Calculated properties

With HSE06, we obtain for orthorhombic gadolinium scandate a volume of the unit cell of 250.0 Å³ and a number of formula units Z of 4.

With HSEsol, we obtain for 1T-nickel ditelluride a volume of the unit cell (Z = 1) of 65.79 Å³.

With r²SCAN, we obtain for Zn2Ni9B8 [#12] a volume of the unit cell (Z = 4) of 655.9 Å³ and a volume per atom of 8.630 Å³.

Calculations on Ni2RhSc [#123] with r²SCAN yield a volume of the unit cell (4 atoms) of 53.26 Å³.

With PET-OMAD-S+D3(BJ) (machine-learned potential), we obtain for BiPTe3 [#160] a volume of the unit cell (hexagonal axes, 15 atoms) of 402.7 Å³.

Calculations on CsBiHf2O6 [Pmn21] with r²SCAN yield a volume of the unit cell (20 atoms) of 295.0 Å³.

With r2SCAN+rVV10, we obtain for C12H8CuN2O4 [#15] a volume of the unit cell (108 atoms) of 1027 Å³.

With HSE06, we obtain for Al3LaMg4 [#123] a volume of the unit cell of 192.8 Å³ and a number of atoms in the cell of 8.

With PET-OMat-S (machine-learned potential), we obtain for Na3Rb [#225] a volume of the unit cell of 776.2 Å³ and a number of formula units Z of 4.

Calculations on Sn6NiCoRe4 [#71] with vdW-DF-C09 yield a volume of the unit cell (24 atoms) of 465.7 Å³.

Calculations on SrCd6Zn4 [P-6m2] with r²SCAN yield a volume of the unit cell (11 atoms) of 229.9 Å³ and a volume per atom of 20.90 Å³.

Calculations on Nb3CO2 [#164] with MACE-MPA-0 (machine-learned potential) yield a volume of the unit cell of 67.62 Å³ and a number of formula units Z of 1.

Calculations on Ca4Sr2TeSe5 [#5] with PET-MAD-S 1.6 (machine-learned potential) yield a volume of the unit cell of 690.3 Å³, a number of atoms in the cell of 24 and a volume per atom of 28.76 Å³.

Calculations on In2AgTe3I [#1] with r2SCAN+rVV10 yield a volume of the unit cell (Z = 1) of 248.3 Å³ and a volume per atom of 35.47 Å³.

With optB86b-vdW, we obtain for SnFe3C [#221] a volume of the unit cell (Z = 1) of 55.39 Å³.

With r²SCAN, we obtain for ZnPt5Mg6 [#10] a volume of the unit cell (Z = 1) of 188.2 Å³.

With r²SCAN, we obtain for Ba4CaGe [P4/nmm] a volume of the unit cell (72 atoms) of 3644 Å³ and a volume per atom of 50.61 Å³.

Calculations on IrLa2Ca2 [#123] with r2SCAN+rVV10 yield a volume of the unit cell (5 atoms) of 183.5 Å³.

Calculations on W2Nb [#139] with r²SCAN yield a volume of the unit cell (6 atoms) of 99.25 Å³.

With r²SCAN, we obtain for Mg23La6Si [#225] a volume of the unit cell (Z = 4) of 3154 Å³.

Calculations on niobium monoxide (NbO) [#129] with LDA yield a volume of the unit cell of 44.52 Å³ and a number of atoms in the cell of 4.

Calculations on PtFeHf2Sb2 [#122] with MACE-MPA-0 (machine-learned potential) yield a volume of the unit cell (24 atoms) of 481.5 Å³.

Calculations on Au5Pd6Sb [#71] with r²SCAN yield a volume of the unit cell (24 atoms) of 396.0 Å³ and a volume per atom of 16.50 Å³.

With PBEsol, we obtain for K6O2S [#162] a volume of the unit cell (Z = 1) of 269.7 Å³.

With PBEsol, we obtain for Pb2RbCsI6 [#123] a volume of the unit cell of 488.7 Å³, a number of formula units Z of 1 and a volume per atom of 48.87 Å³.

Calculations on C14 Laves phase NbFe2 [P63/mmc] with MS2 yield a volume of the unit cell of 155.3 Å³ and a number of atoms in the cell of 12.

Calculations on TaTiB4 [#191] with r²SCAN yield a volume of the unit cell (Z = 1) of 52.80 Å³.

Calculations on Zr3K2Se6 [#12] with PBE yield a volume of the unit cell (Z = 2) of 611.8 Å³ and a volume per atom of 27.81 Å³.

Calculations on Sn3Rh3ZrTh2 [#38] with PBEsol yield a volume of the unit cell (18 atoms) of 376.0 Å³ and a volume per atom of 20.89 Å³.

With PET-OMAD-S (machine-learned potential), we obtain for Fe3TiSi2 [P-3m1] a volume of the unit cell of 65.09 Å³ and a number of formula units Z of 1.

Calculations on GeHf2SiSb2 [P-4m2] with WC yield a volume of the unit cell of 120.9 Å³ and a number of atoms in the cell of 6.

With PBEsol, we obtain for Al2PdRh [#225] a volume of the unit cell (16 atoms) of 218.1 Å³.